Computed values

With r²SCAN+rVV10, we obtain for Ba$_2$InSbAs [P2$_1$/m] a plasma frequency ω$_p$ of 1.54 eV, an RMS Fermi velocity of 2.51 ×10⁵ m/s, an interconnect figure of merit ρλ of 57.3 ×10⁻¹⁶ Ω m², a smallest intraband plasma frequency of 1.09 eV, a largest principal plasma frequency of 1.77 eV and a figure of merit ρλ along the optimal transport axis of 43.1 ×10⁻¹⁶ Ω m². With r2SCAN, we obtain for Ru$_2$AlGe [Pmma] an average Bader charge of Ru of -1.21 e, an average Bader charge of Al of 2.07 e and an average Bader charge of Ge of 0.36 e. Calculations on MoO(P2O7) [C2/m] with r²SCAN+rVV10 yield a m*$_e$ (∥ layers) of 0.88 m₀, a m*$_{DOS}$ (electrons) of 3.5 m₀, an effective conduction band density of states (300 K) of 1.6e+20 cm^-3, a spacing of the two lowest CBs of 0.00 eV, an effective mass of a hole (m*$_h$) of 7.7 m₀ and an in-plane hole effective mass m*$_h$,∥ of 5.2 m₀. With r2SCAN, we obtain for Sr$_2$AgAl$_4$Si$_3$ [P$\bar{4}$m2] a Sr 4d contribution to N(E$_F$) in states per eV per Sr atom of 0.33, an Ag 4d contribution to N(E$_F$) in states per eV per Ag atom of 0.053, an Al 3p contribution to N(E$_F$) in states per eV per Al atom of 0.26 and a Si 3p contribution to N(E$_F$) in states per eV per Si atom of 0.13. With r2SCAN, we obtain for BaMg2NiZn [P4/mmm] a DOS at the Fermi level of 0.49 per eV per atom. Calculations on Ca$_3$ZnTe$_4$ [P$\bar{4}$3m] with r²SCAN+rVV10 yield a formation energy per atom of -1.27 eV/atom. With HSE03, we obtain for BaIrSiO6 [P312] (-2% uniaxial strain along [11-20]) an atomic volume of 13.7 Å³/atom. Calculations on holes in the valence band of germania [Ama2] with HSE06 + spin-orbit coupling (remark: The holes are so heavy that they may hop rather than move in bands, which the calculation assumes) yield a maximum S²σ/τ at 900 K of 9.3 ×10¹⁰ W/(m K² s).